DFT results

CaYCuSi (F-43m) by PET-OMat-S (machine-learned potential) -> conventional cell volume 347.4 Å³, number of atoms in the cell 16